1. Ba2RuO5 (space group I4mm, tetragonal): r2SCAN shifted to the HSE06 gap theoretical optical absorption onset relative to Eg 0.28 eV, photon energy at which the direct absorption coefficient reaches 10 μm⁻¹ 2.33 eV, coefficient of direct absorption for 589 nm light 0.00 per μm, maximum theoretical PV efficiency for a 0.5-micrometer-thick absorber (direct absorption only) 8.4 %